DFT results

We ran r2SCAN on Ba5Ge3 in P4/ncc (remark: metallic, and in good metals electrons carry most of the heat) and found that its B/G ratio is 1.73, its longitudinal speed of sound is 3.03 km/s, its transverse sound velocity is 1.73 km/s, its average elastic wave velocity v<sub>m</sub> is 1.92 km/s, its Debye temperature (Θ<sub>D</sub>) is 170 K and its minimum phonon thermal conductivity is 0.32 W/m-K.